K4SeSO6 (P3m1)
functional: r2SCAN+D3(BJ)
remark: doubtful: the cell and its end members may not have kept one structure
mixing energy relative to K₂SO₃ and K₂SeO₃ in the P3̄m1 structure: 1.191 meV atom⁻¹